Computed values

crystal; symmetry; theory; birefringence; refractive index
Al2O2(O2); C2/m; HSE06, of the electrons alone, at long wavelengths; 0.165; 1.686
LiCaN; Pnma; r²SCAN, of the electrons alone, at long wavelengths; 0.072; 2.296
Li3AlAs2; Ibam; r²SCAN, of the electrons alone, at long wavelengths; 0.328; 2.760
Cs2BiCl3F2; Cmcm; r²SCAN, of the electrons alone, at long wavelengths; 0.215; 1.740